DFT results

NaZnNb3O9 (R-3)
functional: HSE
calculated band gap: 4.9 eV

CsLaO2 (P6_3/mmc)
functional: DD-r²SCANH with spin-orbit coupling
calculated band gap: 5.3 eV